Compound & Symmetry & Functional & Result \\
\hline
SrCdBi2 & I4/mmm & PBE & cell volume per atom 32.0 Å3/atom \\
TaReO6 & C2/m & HSE06 & theoretical lowest direct bandgap 2.94 eV \\